[hybrid DFT (HSE06)] orthorhombic barium calcium oxide BaCaO2 [Pnma], native O interstitial (O_i) (remark: further charges may be stable): E(2−/0) - E_VBM = 2.10 eV, E_CBM - E(2−/0) = 2.17 eV
[hybrid DFT (HSE06)] orthorhombic SnGe3O8 [Immm], F replacing O (FO), 4j site at (0.5, 0, 0.31) (remark: further charges may be stable): E(0/+) - E_VBM = 3.28 eV, E_CBM - E(0/+) = 0.02 eV
[DD-RSH-CAM] orthorhombic AuBaSF [Cmme], antisite Ba on the Au sublattice (BaAu) (remark: further charges may be stable): E(0/+) - E_VBM = 2.51 eV, E_CBM - E(0/+) = 0.64 eV
[r²SCAN with HSE06 band edges] monoclinic CuLiCO3 [P21/c], Li vacancy (VLi) (remark: further charges may be stable): E(−/0) - E_VBM = 0.81 eV, E_CBM - E(−/0) = 2.76 eV
[hybrid DFT (HSE06)] triclinic barium phosphide BaP8 [P-1], Se replacing P (SeP), Wyckoff 2i, at 0.1 0.38 0.67 in direct coordinates (remark: further charges may be stable): E(−/+) - E_VBM = 0.98 eV, E_CBM - E(−/+) = 0.46 eV
[hybrid DFT (HSE06)] LiNbO3-type zinc metagermanate, N replacing O (NO): E(0/+) - E_VBM = 0.72 eV, E_CBM - E(0/+) = 2.95 eV, E(−/0) - E_VBM = 2.06 eV, E_CBM - E(−/0) = 1.62 eV
[DD-RSH-CAM] monoclinic gallium oxide, Ti in an interstitial position (Ti_i) (remark: further charges may be stable): E(+/2+) - E_VBM = 5.61 eV, E_CBM - E(+/2+) = 0.12 eV, E(0/+) - E_VBM = 5.70 eV, E_CBM - E(0/+) = 0.03 eV
[r²SCAN with HSE06 band edges] BiCuW2O8 [P-1], interstitial O (remark: further charges may be stable): E(2−/−) - E_VBM = 0.62 eV, E_CBM - E(2−/−) = 1.73 eV
[hybrid DFT (HSE06)] orthorhombic Nb2PS10 [P21212], S vacancy (VS), on the 4c site with fractional coordinates (0.17, 0.11, 0.6) (remark: From another starting structure this defect rearranged the whole cell, so a lower form exists, its energies are upper limits, and its levels may be wrong): E(0/+) - E_VBM = 0.02 eV, E_CBM - E(0/+) = 2.34 eV, E(−/0) - E_VBM = 2.24 eV, E_CBM - E(−/0) = 0.12 eV
[r²SCAN+rVV10 with HSE06 band edges] orthorhombic strontium aluminum selenide SrAl2Se4 [Cccm], Li replacing Sr (LiSr) (remark: further charges may be stable): E(−/0) - E_VBM = 0.61 eV, E_CBM - E(−/0) = 3.49 eV
[r²SCAN+rVV10 with HSE06 band edges] Ga2TeS4 [I4/m], interstitial H (remark: further charges may be stable): E(−/+) - E_VBM = 1.55 eV, E_CBM - E(−/+) = 1.04 eV
[PBE0] α-quartz silica, C replacing Si neighboring Zr replacing Si (CSi–ZrSi): E(0/+) - E_VBM = 1.56 eV, E(−/0) - E_VBM = 6.83 eV
[r²SCAN with HSE06 band edges] orthorhombic Lu3B5O12 [Pmna], B vacancy (VB), Wyckoff 8i, at 0.2 0.47 0.85 in direct coordinates (remark: further charges may be stable): E(+/2+) - E_VBM = 0.54 eV, E_CBM - E(+/2+) = 6.63 eV, E(−/+) - E_VBM = 1.43 eV, E_CBM - E(−/+) = 5.74 eV, E(2−/−) - E_VBM = 2.07 eV, E_CBM - E(2−/−) = 5.10 eV
[DD-RSH-CAM] monoclinic zinc metasilicate pyroxene, Li replacing Zn (LiZn), at (0, 0.77, 0.25) on a 4e lattice site (remark: further charges may be stable): E(−/0) - E_VBM = 2.66 eV, E_CBM - E(−/0) = 5.16 eV
[r²SCAN with HSE06 band edges] orthorhombic magnesium cadmium sulfide Mg2CdS3 [Fdd2], antisite Cd on the Mg sublattice (CdMg), Wyck. 8a, frac. coords. 0 0 0.5: E(0/+) - E_VBM = 0.05 eV, E_CBM - E(0/+) = 3.53 eV
[r²SCAN with HSE06 band edges] Sc2ZnO4 spinel, native O interstitial (O_i) (remark: further charges may be stable): E(0/+) - E_VBM = 1.12 eV, E_CBM - E(0/+) = 3.76 eV, E(2−/0) - E_VBM = 3.09 eV, E_CBM - E(2−/0) = 1.79 eV
[hybrid DFT (HSE06)] WZ aluminum arsenide, As vacancy (VAs) (remark: further charges may be stable): E(+/3+) - E_VBM = 0.25 eV, E_CBM - E(+/3+) = 2.14 eV, E(−/+) - E_VBM = 1.28 eV, E_CBM - E(−/+) = 1.12 eV, E(3−/−) - E_VBM = 2.02 eV, E_CBM - E(3−/−) = 0.37 eV
[DD-RSH-CAM] monoclinic cesium gallium selenide CsGaSe3 [P21/c], H in an interstitial position (H_i) (remark: further charges may be stable): E(−/+) - E_VBM = 1.48 eV, E_CBM - E(−/+) = 2.07 eV
[r²SCAN with HSE06 band edges] tetragonal ZnGa2Se4 (zinc gallium selenide) [P-42m], Pm replacing Zn (PmZn) (remark: 4f levels left out): E(0/+) - E_VBM = 2.15 eV, E_CBM - E(0/+) = 0.02 eV
[r²SCAN+rVV10 with HSE06 band edges] InSbS3 [Pnma], In on Sb's site: E(0/2+) - E_VBM = 0.48 eV, E_CBM - E(0/2+) = 1.66 eV, E(−/0) - E_VBM = 1.71 eV, E_CBM - E(−/0) = 0.43 eV, E(2−/−) - E_VBM = 1.80 eV, E_CBM - E(2−/−) = 0.33 eV
[hybrid DFT (HSE06)] tetradymite-type Bi2Te2Se [R-3m], Bi vacancy: E(+/3+) - E_VBM = 0.06 eV, E_CBM - E(+/3+) = 0.65 eV, E(3−/+) - E_VBM = 0.42 eV, E_CBM - E(3−/+) = 0.28 eV
[DD-RSH-CAM] monoclinic barium scandium aluminum oxide Ba6Sc2Al4O15 [P2/c], O vacancy (VO), at (x, y, z) = (0.32, 0.18, 0.69), Wyckoff 4g (remark: further charges may be stable): E(0/2+) - E_VBM = 4.58 eV, E_CBM - E(0/2+) = 2.33 eV, E(−/0) - E_VBM = 6.02 eV, E_CBM - E(−/0) = 0.89 eV, E(2−/−) - E_VBM = 6.33 eV, E_CBM - E(2−/−) = 0.58 eV
[DD-RSH-CAM] double perovskite lanthanum zinc titanate, O vacancy (VO), at (0.34, 0.22, 0.04) on a 4e lattice site: E(+/2+) - E_VBM = 3.78 eV, E_CBM - E(+/2+) = 2.12 eV, E(0/+) - E_VBM = 4.03 eV, E_CBM - E(0/+) = 1.87 eV, E(−/0) - E_VBM = 4.26 eV, E_CBM - E(−/0) = 1.64 eV
[hybrid DFT (HSE06)] β-zirconium nitride bromide, native N interstitial (N_i): E(−/+) - E_VBM = 1.02 eV, E_CBM - E(−/+) = 1.34 eV, E(3−/−) - E_VBM = 2.18 eV, E_CBM - E(3−/−) = 0.18 eV
[hybrid DFT (HSE06)] orthorhombic Ba-Zn-Bi compound Ba2ZnBi2 [Ibam], antisite Zn on the Bi sublattice (ZnBi): E(0/+) - E_VBM = 0.32 eV, E_CBM - E(0/+) = 0.23 eV, E(−/0) - E_VBM = 0.43 eV, E_CBM - E(−/0) = 0.12 eV
[hybrid DFT (HSE06)] Zr(PO4)F [C2/c], interstitial Zr (remark: further charges may be stable): E(0/+) - E_VBM = 5.78 eV
[hybrid DFT (HSE06)] pre-perovskite PbTiO3 [I4/m], V on Ti's site: E(0/+) - E_VBM = 1.72 eV, E_CBM - E(0/+) = 1.79 eV, E(−/0) - E_VBM = 2.74 eV, E_CBM - E(−/0) = 0.78 eV
[PBE0] polar orthorhombic hafnium oxide [Pca21], Al replacing Hf neighboring Ta replacing Hf (AlHf–TaHf) (remark: some electrons of Al_Hf–Ta_Hf(-3) may be the host's own): E(3−/2−) - E_VBM = 5.75 eV
[hybrid DFT (HSE06)] a-Zr16.67Si16.67O66.67, Ag in an interstitial position (Ag_i), site-averaged (remark: this method failed its lab check; a learned potential made the glass): E(+/2+) - E_VBM = 0.57 eV, E_CBM - E(+/2+) = 5.00 eV, E(0/+) - E_VBM = 4.68 eV, E_CBM - E(0/+) = 0.89 eV
[DD-RSH-CAM] t-selenium, substitutional N atom (NSe): E(0/+) - E_VBM = 0.16 eV, E_CBM - E(0/+) = 1.47 eV, E(−/0) - E_VBM = 0.81 eV, E_CBM - E(−/0) = 0.81 eV
[r²SCAN+rVV10 with HSE06 band edges] 2H-molybdenum disulfide, N replacing S (NS) (remark: The perfect crystal gains by a distortion that a defect or a carrier set off in another calculation, so it is probably unstable at 0 K, and these numbers are for the undistorted form): E(−/0) - E_VBM = 0.15 eV, E_CBM - E(−/0) = 1.29 eV
[DD-RSH-CAM] AlN [F-43m], N vacancy: E(−/0) - E_VBM = 5.37 eV, E_CBM - E(−/0) = 0.20 eV